DFT results

| Formula | Symmetry | System | expt. | Functional | Remark | Result |
|---|---|---|---|---|---|---|
| Sr2CaRhO6 | P21/c | - | - | r2SCAN | - | CBM effective mass 1.10 m_0 |
| SbTe₂ | No. 64 | - | - | HSE06 | - | calculated energy gap 0.00 eV |
| V₂O(PO₄)₂ | No. 62 | - | - | r2SCAN+U | - | NV (300 K) 9.2e+20 per cm³; energy offset ΔE to the next same-spin valence band 0.00 eV; splitting between the highest spin-up and highest spin-down valence states 1.16 eV |
| Cs2CdTiO4 | I-4 | - | - | PBEsol | - | volume per atom 19.9 Å³/atom |
| ilmenite iron(II) titanate | - | - | formation enthalpy -1231.9 kJ/mol (ilmenite, 298.15 K) | PBE+U | - | ΔEf -2.66 eV/atom |
| BaPd3Ge | Imma | Si substituting for Ge, 1 in 6 | - | HSE06 | - | energy of substitution -0.26 eV |
| PrTeCl | P4/nmm | - | - | r2SCAN+rVV10 and r2SCAN | - | average longitudinal optical (LO) phonon energy 23 meV |
| GaF₃ (gallium fluoride) | No. 63 | n-type conduction | - | r2SCAN+SOC | - | 900 K Seebeck coefficient when doped to 1e+18 carriers per cubic centimeter -551 uV/K; 900 K Seebeck coefficient when doped to 1e+19 carriers per cubic centimeter -354 uV/K; 900 K Seebeck coefficient when doped to 1e+20 carriers per cubic centimeter -169 uV/K |
| RhSbSe₄ | No. 12 | 2D sheet, thickness of 2 layers | - | rVV10 | - | cleaving energy 0.46 J/m2 |
| HfTi₂Ni₉ | No. 194 | (10-11) surface, NM calculation | - | r2SCAN | - | surface energy 2.47 J/m2 |
| Gd2S3 | Pnma | - | Néel temperature 9.9 K (α), Curie-Weiss temperature -8 K | r2SCAN | - | AFM ordering temperature (TN) 11 K; magnetic ordering temperature in the mean-field approximation 16 K; asymptotic Curie temperature -17 K; magnon energy bandwidth 1.5 meV; highest magnon speed 0.43 km/s; slowest spin-wave velocity vsw 0.30 km/s |
| BiCo₂GaO₅ | No. 29 | - | - | r2SCAN+U+rVV10 | - | site magnetic moment (max.) 2.44 μ_B; net magnetization 0.00 T; energy of the lowest non-ferromagnetic order relative to the ferromagnetic state -57 meV per magnetic atom |
| Sr₃Cu₂Ga₇ | No. 166 | - | - | r2SCAN | - | volume per atom 20.1 Å³/atom |
| Mg₃Ir₂CuIn₃ | No. 189 | - | - | r2SCAN+D3(BJ)-ATM | doubtful | average DOS within approximately ±0.2 eV of the Fermi level 0.412 states/eV per atom |
| Mg₅Ir₆Sn | No. 65 | - | - | r2SCAN | - | volume per atom 15.0 Å³/atom |
| KTaS₅ | No. 14 | O_S, at (0.2, 0.22, 0.81) on a 4e lattice site | - | r2SCAN with HSE06 band edges | - | (1+/0) thermodynamic transition level above the valence band edge 0.14 eV; (1+/0) thermodynamic transition level below the conduction band edge 2.28 eV; (0/2-) thermodynamic transition level above the valence band edge 1.64 eV; (0/2-) thermodynamic transition level below the conduction band edge 0.78 eV |
| a-Al₂O₃ | - | Nᵢ, mean value for the sites sampled | - | r2SCAN | the same calculation in HSE06 failed its lab check; a learned potential made the glass | (1+/0) thermodynamic transition level above the valence band edge 0.81 eV; (0/1-) thermodynamic transition level above the valence band edge 1.90 eV; (1-/2-) thermodynamic transition level above the valence band edge 2.22 eV; (2-/3-) thermodynamic transition level above the valence band edge 2.74 eV; (0/2-) thermodynamic transition level above the valence band edge 2.06 eV; (1-/3-) thermodynamic transition level above the valence band edge 2.48 eV |
| monoclinic dysprosium oxide | - | - | Dy2O3 (bcc, Ia-3): density 8.15 g/cm³ | r2SCAN | 4f levels left out | E_above_hull 27 meV atom⁻¹; D_calc 9.06 g/cm3 |
| Hg4BeSe5 | I-4 | Se on Hg's site, in the growth that favours it most | - | r2SCAN+rVV10 with HSE06 band edges | further charges may be stable | formation energy (charge +2, Fermi level at VBM) 0.86 eV; formation energy (charge +1, Fermi level at VBM) 1.01 eV; formation energy (charge 0, Fermi level at VBM) 1.20 eV |
| beta-Y₂NCl₃ | No. 12 | - | - | r2SCAN | - | max. phonon frequency 609 cm-1; average phonon frequency ⟨ω⟩ 226 cm-1; Debye temperature from the first moment of the phonon density of states 434 K; width of the widest forbidden frequency range between phonon bands 63 cm-1; zero-point energy correction 42.1 meV atom⁻¹; constant-volume specific heat capacity at 298 K 0.446 J/g·K |
| half-Heusler ZrNiBi | - | - | - | r2SCAN | - | Drude plasma frequency 4.24 eV; vF,rms 4.51 ×10⁵ m/s; figure of merit ρ0λ 13.0 ×10⁻¹⁶ Ω m² |
| CsTeF₆ | No. 166 | - | - | r2SCAN | - | mean Bader basin volume V_Bader of Cs 36.1 Å3; mean Bader basin volume V_Bader of Te 10.4 Å3; mean Bader basin volume V_Bader of F 18.1 Å3 |
| Fe₂ScSnO₆ | No. 1 | - | - | r2SCAN+U | - | electron effective mass for density of states calculations 2.6 m_0; effective density of states in the conduction band at 300 K 1.1e+20 per cm³; gap to the next-higher conduction band in the same spin channel 0.22 eV; separation between Ec↑ and Ec↓ 1.22 eV; hole mass 19 m_0; hole density-of-states effective mass 14 m_0 |
| SiAs | Fd-3m | - | - | DD-r2SCANH with spin-orbit coupling | - | excess of the smallest direct bandgap over the fundamental bandgap at the DD-r2SCANH level 0.03 eV |
| BaCoNiAs₂ | No. 119 | - | - | SevenNet-0 (machine-learned potential) | without LO-TO splitting | maximum zone-center phonon frequency (no LO-TO splitting) 227 cm-1 |
| Sm3Os4Ge13 | Pm-3n | - | - | r2SCAN | 4f levels left out | calculated energy gap 0.00 eV |
| Ba₃Pd₂Sn₃ | No. 63 | - | - | r2SCAN | - | orbital-resolved DOS at EF for Ba 5d (eV⁻¹ per Ba atom) 0.40; orbital-resolved DOS at EF for Pd 4d (eV⁻¹ per Pd atom) 0.24; orbital-resolved DOS at EF for Sn 5s (eV⁻¹ per Sn atom) 0.011; orbital-resolved DOS at EF for Sn 5p (eV⁻¹ per Sn atom) 0.58 |
| Mn4Co8GaSi3 | R-3m | - | - | r2SCAN | - | D_calc 7.97 g/cm3; ΔE vs. competing phases 0 meV atom⁻¹; cohesive energy per atom 4.65 eV/atom; DOS at the Fermi level 0.36 per eV per atom |
| C₃H₅LiO₄ | No. 14 | - | - | r2SCAN+rVV10 | - | bulk/shear modulus ratio 2.29; speed of longitudinal sound waves 4.38 km/s; shear wave velocity 2.30 km/s; mean acoustic wave velocity 2.57 km/s; Debye temperature 367 K; κL,min 1.1 W m-1 K-1 |
| SeO₂ (selenium dioxide) | No. 9 | - | - | r2SCAN and r2SCAN+rVV10 | - | total (electronic + ionic) dielectric constant 8.6 |
| Sn₃GeTe₄ | No. 160 | p-type carriers | - | HSE06+SOC | - | (S²σ/τ)_max at T = 300 K 21 ×10¹⁰ W/(m K² s); (S²σ/τ)_max at T = 600 K 56 ×10¹⁰ W/(m K² s); (S²σ/τ)_max at T = 900 K 90 ×10¹⁰ W/(m K² s) |
| Y₂WO₆ (yttrium oxytungstate) | No. 19 | (001) surface, 2 O termination above O, from the bulk band edges | - | HSE06 | - | surface ionization energy 8.98 eV |